Computed values

CoSrO$_3$ (space group Cmc2$_1$, orthorhombic) by r2SCAN+U => average Bader volume of Sr 15.1 Å^3, average Bader volume of Co 6.9 Å^3, average Bader volume of O 11.7 Å^3
Sc$_4$GeN$_3$ (space group P6$_3$/mmc, hexagonal) by DFT-r2SCAN => Sc 3d PDOS at E$_F$ (states/eV/Sc atom) 0.22, Ge 4s PDOS at E$_F$ (states/eV/Ge atom) 0.012, Ge 4p PDOS at E$_F$ (states/eV/Ge atom) 0.18, N 2p PDOS at E$_F$ (states/eV/N atom) 0.013
Al$_2$Mg$_2$Ge$_3$Te$_3$O$_{20}$ (space group Cmm2, orthorhombic), temperature: 300, grain: 20 by Boltzmann equation in PET-MAD, on a structure that the potential relaxed and DFT didn't => κ$_C$/(κ$_P$ + κ$_C$) at room temperature (phonon BTE, ML potential) 3.03 %, fraction of the scattering of heat-carrying phonons arising from four-phonon (4ph) processes at room temperature in a Boltzmann transport calculation with a machine learning interatomic potential (MLIP) 3.1 %, phonon MFP at 50% of cumulative κ$_L$ at room temperature from the Boltzmann transport equation with an MLIP 78.0 nm, lattice contribution to the a-axis thermal conductivity at room temperature (MLFF + BTE) 18.64 W/m-K, lattice thermal conductivity κ$_b$ at room temperature from BTE calculations with an ML potential 18.55 W/m-K, lattice thermal conductivity along the c axis at room temperature (BTE, MLIP) 18.66 W/m-K
LaY2Ir (space group Pnma) by DFT-r2SCAN => N(E$_F$) including spin-orbit coupling 0.77 per eV per atom, cohesive energy with SOC 5.17 eV/atom